Calculated properties

compound, symmetry, system, method, holes' deformation potential [eV]
orthorhombic CdTe2, "Pnnm, #58", "temperature: 600, bands: hse06, carriers: holes, doping: 19", "strained cells' levels (r²SCAN, without spin-orbit coupling)", 2.5